Calculated properties

1. rhombohedral B4C, n-type carriers: HSE06 + spin-orbit coupling (PF/τ)_max (300 K) 22 ×10¹⁰ W/(m K² s), (PF/τ)_max (600 K) 51 ×10¹⁰ W/(m K² s), (PF/τ)_max (900 K) 70 ×10¹⁰ W/(m K² s)
2. La2MgPtO6 (space group #148), mobile holes (h⁺): HSE06 + spin-orbit coupling (PF/τ)_max (300 K) 14 ×10¹⁰ W/(m K² s), (PF/τ)_max (600 K) 19 ×10¹⁰ W/(m K² s), (PF/τ)_max (900 K) 17 ×10¹⁰ W/(m K² s)
3. Rb3Co(CN)6 (space group #14), mobile holes (h⁺): HSE06 + spin-orbit coupling (remark: The holes are so heavy that they may hop rather than move in bands, which the calculation assumes) (PF/τ)_max (300 K) 1.5 ×10¹⁰ W/(m K² s), (PF/τ)_max (600 K) 1.9 ×10¹⁰ W/(m K² s), (PF/τ)_max (900 K) 1.9 ×10¹⁰ W/(m K² s)
4. AgZn2GaTe4 (space group #121), n-type carriers: r2SCAN + spin-orbit coupling (PF/τ)_max (300 K) 6.0 ×10¹⁰ W/(m K² s), (PF/τ)_max (600 K) 23 ×10¹⁰ W/(m K² s), (PF/τ)_max (900 K) 39 ×10¹⁰ W/(m K² s)
5. cubic Na3Sb, n-type carriers: HSE06 + spin-orbit coupling peak relaxation-time-normalized power factor at 300 K with S at least 100 μV K⁻¹ in absolute value 6.9 ×10¹⁰ W/(m K² s)
6. CaMoO4 (space group #12), mobile holes (h⁺): HSE06 + spin-orbit coupling (remark: The holes are so heavy that they may hop rather than move in bands, which the calculation assumes) (PF/τ)_max (300 K) 3.0 ×10¹⁰ W/(m K² s), (PF/τ)_max (600 K) 5.6 ×10¹⁰ W/(m K² s), (PF/τ)_max (900 K) 6.6 ×10¹⁰ W/(m K² s)
7. ScRhTe (space group #216), mobile holes (h⁺): r2SCAN + spin-orbit coupling (remark: The undoped crystal's own electrons and holes change the coefficient by 10 μV/K or more up to 10¹⁹ per cm³ at 900 K, and the second set's often at heavier doping and lower temperature too. Those values hang on the gap, and on giving electrons and holes the same relaxation time. r2SCAN usually makes a gap too narrow. HSE06 gives these bands a gap of 0.91 eV) (PF/τ)_max (300 K) 5.9 ×10¹⁰ W/(m K² s), (PF/τ)_max (600 K) 22 ×10¹⁰ W/(m K² s), (PF/τ)_max (900 K) 44 ×10¹⁰ W/(m K² s)
8. diamond cubic Si, n-type carriers: HSE06 + spin-orbit coupling peak relaxation-time-normalized power factor at 600 K with S at least 100 μV K⁻¹ in absolute value 57 ×10¹⁰ W/(m K² s)
9. Li3IrH6 (space group #62), n-type carriers: r2SCAN + spin-orbit coupling (PF/τ)_max (300 K) 6.5 ×10¹⁰ W/(m K² s), (PF/τ)_max (600 K) 18 ×10¹⁰ W/(m K² s), (PF/τ)_max (900 K) 31 ×10¹⁰ W/(m K² s)
10. Ge2ON2 (space group #36), mobile holes (h⁺): r2SCAN + spin-orbit coupling (PF/τ)_max (300 K) 13 ×10¹⁰ W/(m K² s), (PF/τ)_max (600 K) 27 ×10¹⁰ W/(m K² s), (PF/τ)_max (900 K) 34 ×10¹⁰ W/(m K² s)
11. clinopyroxene MgGeO3 (space group C2/c), electrons: r2SCAN + spin-orbit coupling (PF/τ)_max (300 K) 2.5 ×10¹⁰ W/(m K² s), (PF/τ)_max (600 K) 7.0 ×10¹⁰ W/(m K² s), (PF/τ)_max (900 K) 13 ×10¹⁰ W/(m K² s)
12. Pb2(BO3)Br (space group #150), n-type carriers: HSE06 + spin-orbit coupling (PF/τ)_max (300 K) 13 ×10¹⁰ W/(m K² s), (PF/τ)_max (600 K) 33 ×10¹⁰ W/(m K² s), (PF/τ)_max (900 K) 45 ×10¹⁰ W/(m K² s)
13. BaGa2B2O7 (space group #63), mobile holes (h⁺): r2SCAN + spin-orbit coupling (PF/τ)_max (300 K) 13 ×10¹⁰ W/(m K² s), (PF/τ)_max (600 K) 16 ×10¹⁰ W/(m K² s), (PF/τ)_max (900 K) 17 ×10¹⁰ W/(m K² s)
14. NaLi3(NH2)4 (space group I-4), holes: r2SCAN + spin-orbit coupling (remark: The holes are so heavy that they may hop rather than move in bands, which the calculation assumes) (PF/τ)_max (300 K) 27 ×10¹⁰ W/(m K² s), (PF/τ)_max (600 K) 37 ×10¹⁰ W/(m K² s), (PF/τ)_max (900 K) 37 ×10¹⁰ W/(m K² s)
15. CuGaTeSe (space group #160), mobile holes (h⁺): r2SCAN + spin-orbit coupling (remark: The undoped crystal's own electrons and holes change the coefficient by 10 μV/K or more up to 10²⁰ per cm³ at 300 K, up to 10²¹ at 600 K and up to 10²¹ at 900 K, and the second set's often at heavier doping and lower temperature too. Those values, of which some even have their sign reversed, hang on the overlap, and on giving electrons and holes the same relaxation time. r2SCAN can close a real gap. HSE06 gives these bands no gap) (PF/τ)_max (300 K) 2.4 ×10¹⁰ W/(m K² s), (PF/τ)_max (600 K) 1.8 ×10¹⁰ W/(m K² s), (PF/τ)_max (900 K) 0.29 ×10¹⁰ W/(m K² s)
16. MgAl2GeN4 (space group #121), n-type carriers: HSE06 + spin-orbit coupling (PF/τ)_max (300 K) 9.4 ×10¹⁰ W/(m K² s), (PF/τ)_max (600 K) 28 ×10¹⁰ W/(m K² s), (PF/τ)_max (900 K) 52 ×10¹⁰ W/(m K² s)
17. AsSeI (space group P21/c), electrons: HSE06 + spin-orbit coupling (PF/τ)_max (300 K) 6.9 ×10¹⁰ W/(m K² s), (PF/τ)_max (600 K) 18 ×10¹⁰ W/(m K² s), (PF/τ)_max (900 K) 26 ×10¹⁰ W/(m K² s)
18. MgNb2O4 (space group Pbcm), holes: HSE06 + spin-orbit coupling peak relaxation-time-normalized power factor at 900 K with S at least 100 μV K⁻¹ in absolute value 17 ×10¹⁰ W/(m K² s)
19. Al2Se2S (space group #44), n-type carriers: r2SCAN + spin-orbit coupling (PF/τ)_max (300 K) 7.0 ×10¹⁰ W/(m K² s), (PF/τ)_max (600 K) 23 ×10¹⁰ W/(m K² s), (PF/τ)_max (900 K) 46 ×10¹⁰ W/(m K² s)
20. LiErO2 (space group I41/amd), electrons: r2SCAN + spin-orbit coupling peak relaxation-time-normalized power factor at 600 K with S at least 100 μV K⁻¹ in absolute value 8.0 ×10¹⁰ W/(m K² s), peak relaxation-time-normalized power factor at 900 K with S at least 100 μV K⁻¹ in absolute value 17 ×10¹⁰ W/(m K² s)
21. Ag3TaSe2S2 (space group Cmm2), electrons: r2SCAN + spin-orbit coupling (PF/τ)_max (300 K) 15 ×10¹⁰ W/(m K² s), (PF/τ)_max (600 K) 23 ×10¹⁰ W/(m K² s), (PF/τ)_max (900 K) 23 ×10¹⁰ W/(m K² s)
22. Mg2AsPO7 (space group #8), n-type carriers: HSE06 + spin-orbit coupling (PF/τ)_max (300 K) 2.9 ×10¹⁰ W/(m K² s), (PF/τ)_max (600 K) 7.9 ×10¹⁰ W/(m K² s), (PF/τ)_max (900 K) 14 ×10¹⁰ W/(m K² s)
23. BiSbTe3 (space group R3m), electrons: HSE06 + spin-orbit coupling (PF/τ)_max (300 K) 6.7 ×10¹⁰ W/(m K² s), (PF/τ)_max (600 K) 14 ×10¹⁰ W/(m K² s), (PF/τ)_max (900 K) 33 ×10¹⁰ W/(m K² s)
24. Ge5SeS4 (space group C2/m), electrons: HSE06 + spin-orbit coupling peak relaxation-time-normalized power factor at 300 K with S at least 100 μV K⁻¹ in absolute value 8.0 ×10¹⁰ W/(m K² s), peak relaxation-time-normalized power factor at 600 K with S at least 100 μV K⁻¹ in absolute value 38 ×10¹⁰ W/(m K² s)
25. MgBeTe2 (space group P-4m2), holes: HSE06 + spin-orbit coupling (PF/τ)_max (300 K) 6.1 ×10¹⁰ W/(m K² s), (PF/τ)_max (600 K) 21 ×10¹⁰ W/(m K² s), (PF/τ)_max (900 K) 41 ×10¹⁰ W/(m K² s)
26. LuSBr (space group Pmmn), electrons: HSE06 + spin-orbit coupling peak relaxation-time-normalized power factor at 300 K with S at least 100 μV K⁻¹ in absolute value 16 ×10¹⁰ W/(m K² s)
27. SnGe3Te4 (space group #160), mobile holes (h⁺): r2SCAN + spin-orbit coupling (remark: The undoped crystal's own electrons and holes change the coefficient by 10 μV/K or more up to 10¹⁸ per cm³ at 300 K, up to 10¹⁹ at 600 K and up to 10¹⁹ at 900 K, and the second set's often at heavier doping and lower temperature too. Those values hang on the gap, and on giving electrons and holes the same relaxation time. r2SCAN usually makes a gap too narrow. HSE06 gives these bands a gap of 0.17 eV) (PF/τ)_max (300 K) 14 ×10¹⁰ W/(m K² s), (PF/τ)_max (600 K) 41 ×10¹⁰ W/(m K² s), (PF/τ)_max (900 K) 64 ×10¹⁰ W/(m K² s)
28. Mg3Te2Se (space group #9), n-type carriers: r2SCAN + spin-orbit coupling (PF/τ)_max (300 K) 8.1 ×10¹⁰ W/(m K² s), (PF/τ)_max (600 K) 25 ×10¹⁰ W/(m K² s), (PF/τ)_max (900 K) 42 ×10¹⁰ W/(m K² s)
29. SrBiF5 (space group #15), mobile holes (h⁺): r2SCAN + spin-orbit coupling (PF/τ)_max (300 K) 7.6 ×10¹⁰ W/(m K² s), (PF/τ)_max (600 K) 13 ×10¹⁰ W/(m K² s), (PF/τ)_max (900 K) 17 ×10¹⁰ W/(m K² s)
30. LaSbO4 (space group #14), mobile holes (h⁺): HSE06 + spin-orbit coupling (PF/τ)_max (300 K) 14 ×10¹⁰ W/(m K² s), (PF/τ)_max (600 K) 25 ×10¹⁰ W/(m K² s), (PF/τ)_max (900 K) 26 ×10¹⁰ W/(m K² s)
31. Cs2PoBr6 (space group #225), n-type carriers: HSE06 + spin-orbit coupling (PF/τ)_max (300 K) 12 ×10¹⁰ W/(m K² s), (PF/τ)_max (600 K) 17 ×10¹⁰ W/(m K² s), (PF/τ)_max (900 K) 17 ×10¹⁰ W/(m K² s)
32. laurionite-type Pb(OH)I, n-type carriers: r2SCAN + spin-orbit coupling (PF/τ)_max (300 K) 16 ×10¹⁰ W/(m K² s), (PF/τ)_max (600 K) 30 ×10¹⁰ W/(m K² s), (PF/τ)_max (900 K) 36 ×10¹⁰ W/(m K² s)